Simulation summary

## NaBa₂Y₂Os₆Si₆ (I4/mmm)
r²SCAN results
net magnetisation per formula unit: 0.00 μB

## Cr₂TaNbSe₈ (Pm)
MS2 results
remark: another spin order may be lower
net magnetisation per formula unit: 5.61 μB

## Zr2SnN (P63/mmc)
r²SCAN results
net magnetisation per formula unit: 0.00 μB

## TiSiN (I4₁md)
r²SCAN results
remark: another spin order may be lower
net magnetisation per formula unit: 0.89 μB

## huntite-type neodymium ferroborate
r²SCAN+U results
remark: 4f moments left out
net magnetisation per formula unit: 0.00 μB

## Ca₃Fe₂O₅Cl₂ (I4/mmm)
r²SCAN+U+rVV10 results
net magnetisation per formula unit: 0.00 μB

## VBrF₂ (I4₁/amd)
r²SCAN+U+rVV10 results
net magnetisation per formula unit: 2.0 μB

## Hf₂CBr₂ (R3̄m)
r²SCAN+rVV10 results
net magnetisation per formula unit: 0.00 μB

## Ti₆AgHg (Pm3̄)
r²SCAN+rVV10 results
net magnetisation per formula unit: 0.00 μB

## La₂PbBi (R3̄m)
r²SCAN+rVV10 results
net magnetisation per formula unit: 0.00 μB

## Y₁₅AlGe₁₆O₅₆ (Cm)
r²SCAN results
net magnetisation per formula unit: 0.00 μB

## Pb₂OSe (C2/c)
r²SCAN results
net magnetisation per formula unit: 0.00 μB